Simulation summary

| formula | space group | method | result |
|---|---|---|---|
| Zn$_{3}$Mn$_{4}$GeN$_{8}$ | No. 160 | r²SCAN | formation enthalpy -0.25 eV per atom |
| Mn2PdAu5 | Pbam | r²SCAN | Mn 3d PDOS per atom integrated over occupied states 5.4; normalized first moment of the occupied Mn 3d projected density of states about E$_{F}$ -3.80 eV; Pd 4d PDOS per atom integrated over occupied states 9.5; normalized first moment of the occupied Pd 4d projected density of states about E$_{F}$ -2.96 eV; Au 5d PDOS per atom integrated over occupied states 9.7; normalized first moment of the occupied Au 5d projected density of states about E$_{F}$ -4.93 eV |